Simulation summary

Compound & Symmetry & System & Method & Formation energy with Fermi level in mid gap [eV] \\
\hline
Ca5Ga6O14 & Cmc21, no. 36 & O_i center, under the most favorable growth conditions for the defect & r²SCAN with HSE06 band edges & 2.09 \\
3R-MoTe2 & R3m, no. 160 & Sb_Te center, 3a site at x = 0, y = 0, z = 0.42, growth conditions giving the lowest defect formation energy & r²SCAN+rVV10 with HSE06 band edges & 0.61 \\